First-principles data

## In2GaP3 in P-4m2, No. 115
r2SCAN+rVV10 results
unit cell volume: 283.2 Å³
number of formula units Z: 2

## BaCa(OCN)4 in I-4, No. 82
r2SCAN results
volume of the conventional unit cell: 477.7 Å³
number of atoms in the cell: 28

## MgV5O10 in P1
r2SCAN+U results
cell volume (Z = 1): 174.7 Å³
volume per atom: 10.92 Å³

## Tl2SrNpSe4 in P2/m, No. 10
r2SCAN+rVV10 results
unit-cell volume (8 atoms): 243.8 Å³

## Pd4Cu2Au5 in C2/m, No. 12
r2SCAN results
conventional cell volume (Z = 2): 349.8 Å³

## TcNi in P4/mmm, No. 123
PBEsol results
unit cell volume (Z = 1): 24.25 Å³

## W5Ge3 in I4/mcm
r2SCAN results
unit-cell volume: 483.5 Å³
number of formula units Z: 4
volume per atom: 15.11 Å³

## In4W8O27 in Cmm2, No. 35
B3LYP results
cell volume: 1150 Å³
number of formula units Z: 2